First-principles data

1. Sr2Pt (Pnma): LDA magnetic moment 0.00 μB/atom
2. KAlH2F2 (P4/mmm): r²SCAN+rVV10 magnetic moment 0.00 μB/atom
3. LiTiO(PO4) (Aem2): r²SCAN magnetic moment 0.00 μB/atom
4. Cs3Tl4Fe2F11 (I4/mmm, tetragonal): r²SCAN+U (remark: the magnetic order is undecided) magnetic moment 0.00 μB/atom
5. BaCa4Mg4In (P4/m, tetragonal): GGA-PBE magnetic moment 0.00 μB/atom
6. LuRe2OsSi2 (Amm2, orthorhombic): r²SCAN magnetic moment 0.00 μB/atom
7. NiCoMn2Se4 (I-4, tetragonal): r²SCAN magnetic moment 0.62 μB/atom
8. Cs2NiSb2 (Immm): r²SCAN (remark: the magnetic order is undecided) magnetic moment 0.00 μB/atom
9. PON (I-4m2, tetragonal): r²SCAN magnetic moment 0.00 μB/atom
10. NaSbTe2 (P63/mmc): r²SCAN magnetic moment 0.00 μB/atom
11. GaCrO3 (R3c, rhombohedral): r²SCAN+U+rVV10 magnetic moment 0.60 μB/atom
12. KLi2BN2 (I4/mmm, tetragonal): HSE06 magnetic moment 0.00 μB/atom
13. Cs2PoSeS (Cc, monoclinic): r²SCAN magnetic moment 0.00 μB/atom
14. LuThO3Br (P4/nmm, tetragonal): optB86b-vdW magnetic moment 0.00 μB/atom
15. TlO(OH) (R3m, rhombohedral): r²SCAN+rVV10 magnetic moment 0.00 μB/atom
16. TiAu2 (Cmcm, orthorhombic): r²SCAN magnetic moment 0.00 μB/atom